We ran r²SCAN on GaAlTe3 (#9) and found that its unit cell volume (Z = 4) is 650.7 Å³ and its volume per atom is 32.53 Å³.
When Ta5Ga2Ge (I4/mcm) is calculated with r²SCAN, the unit cell volume (32 atoms) is 529.9 Å³.
When Sn3PbGe4Si4 (#1) is calculated with vdW-DF-C09, the unit cell volume (Z = 1) is 316.3 Å³.
When W2TaNbC4 (#47) is calculated with r²SCAN, the unit cell volume is 86.10 Å³ and the number of formula units Z is 1.
When B1 aluminum phosphide is calculated with GGA-PBEsol, the unit cell volume (8 atoms) is 127.9 Å³ and the volume per atom is 15.98 Å³.
When ZrAu2Ga (I4/mmm) is calculated with OFR2, the unit cell volume is 142.4 Å³, the number of formula units Z is 2 and the volume per atom is 17.81 Å³.
We ran r2SCAN+U on AlWO4 (P21/c) and found that its unit cell volume is 236.4 Å³ and its number of formula units Z is 4.
When Cd2SeTe (P-4m2) is calculated with GGA-PBE, the unit cell volume is 132.4 Å³, the number of atoms in the cell is 4 and the volume per atom is 33.09 Å³.
When hafnium ditelluride (#227) is calculated with GGA-PBEsol, the unit cell volume (48 atoms) is 1416 Å³ and the volume per atom is 29.50 Å³.
We ran r2SCAN+D3(BJ)-ATM on NaCaAt3 (#194) and found that its unit cell volume is 472.7 Å³ and its number of atoms in the cell is 10.
When CsKS (#216) is calculated with PET-OMAD-S+D3(BJ) (machine-learned potential), the unit cell volume is 435.5 Å³ and the number of formula units Z is 4.
When Nb2AlC MAX phase (#194) is calculated with r2SCAN0, the unit cell volume (Z = 2) is 114.6 Å³ and the volume per atom is 14.32 Å³.
We ran GGA-PBEsol on InGaO3 (#161) and found that its unit cell volume (hexagonal axes, Z = 6) is 330.8 Å³.
We ran GGA-PBE on lutetium scandate (#62) and found that its unit cell volume is 243.6 Å³ and its number of formula units Z is 4.
When NaSnP (#186) is calculated with r²SCAN, the unit cell volume (Z = 2) is 153.4 Å³.
When palladium dioxide (#164) is calculated with HSE06+D3, the unit cell volume is 34.37 Å³, the number of formula units Z is 1 and the volume per atom is 11.46 Å³.